* orthorhombic NbReNi$_2$B$_2$ (Pmc2$_1$, orthorhombic): DFT-PBE net moment m per formula unit 0.00 Bohr magnetons
* tetragonal CoNi$_2$Be$_5$ (P4/mmm, tetragonal): DFT-PBE net moment 0.00 μB/formula unit
* cubic VCrFe$_4$ (F$\bar{4}$3m, cubic): optB88-vdW (remark: doubtful; another spin order may be lower) net magnetic moment 9.32 μB per formula unit
* rhombohedral Ni$_3$Cu$_2$ (R$\bar{3}$m, rhombohedral): DFT-r2SCAN (remark: other calculations of this phase find no net moment) net moment 1.98 μB/formula unit
* cubic zinc chromite (Fd$\bar{3}$m, cubic): r2SCAN+U magnetic moment 0.00 μB/formula unit
* orthorhombic La$_2$RuIrO$_7$ (Imma, orthorhombic): SCAN magnetic moment 0.00 μB/formula unit
* rhombohedral Ag$_4$BiF$_8$ (R$\bar{3}$m, rhombohedral): DFT-r2SCAN net moment m per formula unit 1.00 Bohr magnetons
* monoclinic Sr$_8$Bi$_3$SbTe$_2$ (Pm, monoclinic): r2SCAN+rVV10 net moment 0.00 μB/formula unit
* cubic Sr$_2$MnReO$_6$ (Fm$\bar{3}$m, cubic): DFT-PBE (remark: doubtful) total magnetic moment 1.6 μB/formula unit
* rhombohedral Pb$_5$Po$_3$Se$_2$ (R$\bar{3}$m, rhombohedral): r2SCAN+rVV10 magnetic moment 0.00 μB per formula unit
* cubic KFeO$_3$ (Pm$\bar{3}$m, cubic): r2SCAN+SOC total spin moment per formula unit 4.42 μB
* Sr4InN (Cmcm): r2SCAN+rVV10 net moment 0.14 μB/formula unit
* hexagonal Y$_5$CoSn$_3$ (P6$_3$/mcm, hexagonal): DFT-PBE magnetic moment 0.29 μB per formula unit
* orthorhombic TaGa$_2$ (Cmcm, orthorhombic): DFT-r2SCAN magnetic moment 0.00 μB per formula unit
* trigonal ZrTiNb (P3m1, trigonal): DFT-r2SCAN M$_{tot}$ 0.00 μB per formula unit
* cubic Mn$_2$FeSi (F$\bar{4}$3m, cubic): DFT (LDA) (remark: not the ground state; doubtful) M$_{tot}$ 2.02 μB per formula unit
* tetragonal RhIrO$_4$ (P$\bar{4}$2$_1$m, tetragonal): DFT-PBEsol net magnetic moment 0.00 μB/formula unit
* Ba3La(BO3)3 (R-3): PBE0 magnetic moment 0.00 μB/formula unit
* trigonal Ra(PF$_6$)$_2$ (P$\bar{3}$m1, trigonal): r2SCAN+rVV10 net moment m per formula unit 0.00 Bohr magnetons
* tetragonal Co$_3$Ir$_4$Al (P4/mmm, tetragonal): DFT-r2SCAN net magnetic moment 3.70 μB/formula unit
* NaCoS2 (P-3m1): DFT-PBE M$_{tot}$ 0.00 μB per formula unit
* monoclinic Al$_2$VO$_4$(PO$_4$) (C2, monoclinic): PBE0 net moment 0.00 μB/formula unit
* InGaO2 (R-3m): r2SCAN+rVV10 magnetic moment 0.00 μB per formula unit
* rhombohedral Ti$_4$C (R$\bar{3}$m, rhombohedral): DFT-r2SCAN M$_{tot}$ 0.00 μB per formula unit